Simulation summary

- 1L-MoSSe (S side down) contacted by VTe2: r2SCAN+rVV10 unrelaxed work of separation W_sep 0.291 J/m², equilibrium interlayer distance deq 3.502 Å, contact work function 4.833 eV, vacuum level shift on adding the 2D layer -0.587 eV
- InAl3SbAs3 (space group P3m1): LDA heat of formation -0.30 eV/atom
- Sc6MgPt5 (space group Immm): r²SCAN reflectivity for light of wavelength 450 nm 31 %, reflectivity for light of wavelength 550 nm 42 %, reflectivity for light of wavelength 633 nm 55 %, reflectivity for light of wavelength 650 nm 57 %
- Pb2SiS4 (space group P2_1/c): r²SCAN shear modulus G 11.6 GPa, Young modulus 29.0 GPa, Poisson's ratio 0.25, mass per unit volume 5.24 g cm⁻³, bulk modulus under hydrostatic loading 18.9 GPa, universal elastic anisotropy index 1.3; vs lab value: density 5.51 g/cm³ (monoclinic, calculated from X-ray cell)
- MgCrO4 (space group C2/m): r2SCAN+SOC spin-orbit-induced spin splitting in the valence band 0.00 meV, valence-band spin-splitting coefficient α 0.00 eV Å, spin splitting of the conduction band 0.00 meV, SOC-induced spin-splitting parameter α (conduction band) 0.00 eV Å
- MgB2GeO6 (space group R-3), +1.5% (11-20) biaxial strain: GGA-PBEsol (remark: without LO-TO splitting) highest phonon wavenumber at q = 0 (without LO–TO splitting) 1229 1/cm
- film of cubic HfO2 (111) on rhombohedral Bi2Te2Se (0001): r2SCAN+rVV10 work of separation 0.404 J/m², smallest cross-interface atomic separation 2.93 Å, dipole-induced potential shift at the interface 0.249 eV
- ordered NiTe0.25S0.75 (space group Pm), in the unit cell of Be4TeS3: r2SCAN+rVV10 average nearest-neighbor distance 2.203 Å, average distance from the Ni site to its first coordination shell 2.328 Å
- YWMnSi2 (space group I-4m2): r²SCAN Bader partial charge averaged over Y sites 1.70 e, Bader partial charge averaged over W sites -0.07 e, Bader partial charge averaged over Mn sites 0.31 e, Bader partial charge averaged over Si sites -0.97 e
- SrPb4SeS4 (space group Imm2): MACE-MPA-0 (machine-learned potential) volume per atom 28.0 Å³/atom
- interface of Ga0.5625Al0.4375As with Ga0.375In0.625P, strained to GaAs (001): HSE06+SOC conduction band offset of Ga0.375In0.625P with respect to Ga0.5625Al0.4375As -0.346 eV, valence band offset of Ga0.5625Al0.4375As with respect to Ga0.375In0.625P 0.175 eV, theoretical band gap Eg of Ga0.5625Al0.4375As 1.916 eV, theoretical band gap Eg of Ga0.375In0.625P 1.745 eV
- GaNb2F11 (space group Ibam): r²SCAN hole effective mass along c 1.6 m₀, hole eff. mass (b direction) 4.3 m₀, hole effective mass along [100] 7.0 m₀
- Ba2CrSnO6 (space group I4/mmm): r2SCAN+U energy separation to the next valence band of the same spin 0.01 eV
- chalcopyrite AgInTe2, fluorine dopant on a tellurium site (FTe): r2SCAN+rVV10 with HSE06 band edges zero-phonon line for electron capture in charge state 0 0.56 eV, Franck–Condon shift for electron capture at charge 0 0.74 eV, mean energy of the phonons coupled to electron capture by a center of charge 0 13 meV, Huang–Rhys factor S (lower bound, electron capture, q = 0) 57.3, classical electron capture barrier ΔEb (initial charge 0) 0.01 eV
- AcNiH4 (space group P2_1/m): HSE theoretical smallest valence-to-conduction band separation at the same k-point 1.48 eV
- SrAl2As2O7 (space group R32), at 600 K: r²SCAN 50% quantile of the κL-weighted phonon frequency distribution for a 100 nm grain size 67 1/cm, 90% quantile of the κL-weighted phonon frequency distribution for a 100 nm grain size 280 1/cm